Simulation summary

GdLuScH3O3 (space group Imm2, orthorhombic) | HSE06 | magnetic moment: 0.00 μB/formula unit
NaSr6Mg23 (space group Fm-3m, cubic) | r2SCAN | magnetic moment: 0.00 μB/formula unit
bismuth indate (space group Pna21, orthorhombic) | r2SCAN+rVV10 | net magnetic moment: 0.00 μB per formula unit
BiTiSe2 (space group R-3m) | r2SCAN+rVV10 (remark: the magnetic order is undecided) | total magnetic moment: 0.00 μB per formula unit
CaPt(CN)2 (space group Immm, orthorhombic) | r2SCAN | total spin moment: 0.00 μB per formula unit
LiMgGe (space group F-43m, cubic) | PBEsol | magnetic moment: 0.00 μB per formula unit
Cs2GeSe3 (space group C2/m, monoclinic) | r2SCAN | total spin moment: 0.00 μB/formula unit
ferrous selenide (space group P63/mmc, hexagonal) | LDA (remark: not the ground state) | magnetic moment: 2.25 μB/formula unit
Rb2Bi4Se7 (space group P21/m, monoclinic) | r2SCAN+rVV10 | magnetic moment: 0.00 μB/formula unit
La2FeAlO6 (space group P4/mmm) | r2SCAN+rVV10 (remark: another spin order may be lower) | magnetic moment: 5.0 μB/formula unit
LuTaRu4Sn2 (space group R-3m, rhombohedral) | r2SCAN | net moment: 0.00 μB/formula unit
BaOs4Si4 (space group I4/m, tetragonal) | r2SCAN | total magnetic moment: 0.00 μB per formula unit
Ti2VMoTe5 (space group P-1, triclinic) | r2SCAN+rVV10 | net moment per formula unit: 0.50 μB
Ba6Zn2MnHfMo2O18 (space group I4/mmm, tetragonal) | r2SCAN | total magnetization per formula unit: 0.00 μB
dimolybdenum trisulfide (space group P21/m, monoclinic) | vdW-DF-cx | total moment μ_tot: 0.00 μB per formula unit
Ta5AuC4 (space group P63/mmc, hexagonal) | r2SCAN | magnetic moment: 0.00 μB/formula unit